Computed values

Li₃LaY₂Te₆ (space group C2/m) by r2SCAN+rVV10 -> E_f -1.55 eV atom⁻¹
LaHfGe (space group I4/mmm) by r²SCAN -> E_f -0.68 eV atom⁻¹